DFT results

crystal; space group; method; remark; result
trigonal BaCa2P2; P-3m1, #164; AM05; -; "volume of the unit cell 151.8 Å³; number of formula units Z 1"
monoclinic BaNi2Al2; C2/m, #12; GGA-PBEsol; -; "conventional cell volume 197.5 Å³; number of formula units Z 2"
tetragonal PbAgAsS4; I-4, #82; HSE; doubtful: two programs disagree under PBEsol; "cell volume 417.0 Å³; number of atoms in the cell 14"
Ag2MoO4; Fd-3m; r²SCAN; -; "cell volume 804.7 Å³; number of atoms in the cell 56"
monoclinic Ni3AlSn; P2_1/c, #14; r²SCAN; -; "conventional cell volume 1052 Å³; number of formula units Z 16"
orthorhombic P2O3; Cmc2_1, #36; HSE; doubtful: it relaxed to a cell whose proportions differ from the given one's by over 8%; "unit cell volume 370.9 Å³; number of formula units Z 4"
hexagonal TbNi6Ge4; P-6m2, #187; r²SCAN; -; "volume of the conventional unit cell 148.1 Å³; number of atoms in the cell 11; volume per atom 13.46 Å³"
tetragonal K5AuI4; I4/mmm, #139; r²SCAN+D3(BJ); -; volume of the conventional unit cell (Z = 2) 838.0 Å³
monoclinic AgBO2; C2/c, #15; MACE-MPA-0+D3(BJ) (machine-learned potential); -; unit cell volume (16 atoms) 199.0 Å³
Sr2Ta2O7; Cmcm; r²SCAN+rVV10; -; "volume of the conventional unit cell 611.2 Å³; number of atoms in the cell 44; volume per atom 13.89 Å³"
zincblende BN; -; PET-OMAD-S+D3(BJ) (machine-learned potential); -; cell volume V (Z = 4) 46.32 Å³
monoclinic C4I2F6Te; C2/c, #15; r²SCAN+D3(BJ); -; "unit cell volume 1095 Å³; number of atoms in the cell 52"